First-principles data

r2SCAN+rVV10 predicts that huntite-type gadolinium ferroborate has an isotropic shear modulus of 55.8 GPa, an isotropic Young's modulus of 152 GPa, an isotropic Poisson's ratio of 0.362, an elastic constant C11 of 337 GPa, an elastic constant C12 of 196 GPa and an elastic constant C13 of 115 GPa.